Simulation summary

Ra3Tc2O8 (space group #166) was studied in DFT-r2SCAN, where its energy above the convex hull equals 23 meV per atom, its E_coh equals 5.37 eV per atom, its ρ equals 7.15 g/cm³ and its ΔHf (incl. SOC) equals -2.315 eV per atom. MgSc2V2O8 (space group #5) was studied in r2SCAN+U, where its energy above the convex hull equals 83 meV per atom and its ρ equals 3.48 g/cm³. Within DFT-r2SCAN, Rb3LaF6 (space group #12) is found to have an energy above the convex hull of 55 meV per atom, an E_coh of 4.64 eV per atom and a ρ of 3.72 g/cm³. Tl4Bi3InS8 (space group #166) was studied in r2SCAN+rVV10, where its energy above the convex hull equals 12 meV per atom, its E_coh equals 3.31 eV per atom, its ρ equals 7.23 g/cm³ and its ΔHf (incl. SOC) equals -0.444 eV per atom. CsH2SI (space group #51) was studied in r2SCAN+rVV10, where its energy above the convex hull equals 40 meV per atom, its E_coh equals 2.78 eV per atom, its ρ equals 2.98 g/cm³ and its ΔHf (incl. SOC) equals -0.781 eV per atom. C14H11N3S (space group C2) was studied in r2SCAN+rVV10, where its energy above the convex hull equals 230 meV per atom, its E_coh equals 5.17 eV per atom and its ρ equals 1.46 g/cm³. zircosulfate (Zr(SO4)2·4H2O) was studied in r2SCAN+rVV10, where its energy above the convex hull equals 0.0 meV per atom, its E_coh equals 4.42 eV per atom and its ρ equals 2.89 g/cm³. Experiment gives it a density of 2.8 g/cm³ (298 K). Within DFT-r2SCAN, PbAl2(SeO3)4 (space group P1) is found to have an energy above the convex hull of 0.0 meV per atom, an E_coh of 4.41 eV per atom, a ρ of 5.00 g/cm³ and a ΔHf (incl. SOC) of -1.540 eV per atom. K2Cu3(SeO3)4 (space group #2) was studied in r2SCAN+U, where its energy above the convex hull equals 0.0 meV per atom and its ρ equals 4.18 g/cm³. Rb2SnF6 (space group #164) was studied in DFT-r2SCAN, where its energy above the convex hull equals 0.0 meV per atom, its E_coh equals 4.11 eV per atom, its ρ equals 4.43 g/cm³ and its ΔHf (incl. SOC) equals -2.997 eV per atom. dittmarite-type NH4NiPO4·H2O was studied in r2SCAN+U+rVV10, where its energy above the convex hull equals 0.0 meV per atom and its ρ equals 2.77 g/cm³. Experimentally, NH4NiPO4·H2O (Pmn21) has a density of 2.7 g/cm³ (orthorhombic). Within r2SCAN+U+rVV10, NaTlFeCl5 (space group #15) is found to have an energy above the convex hull of 52 meV per atom, a ρ of 3.35 g/cm³ and a ΔHf (incl. SOC) of -1.283 eV per atom.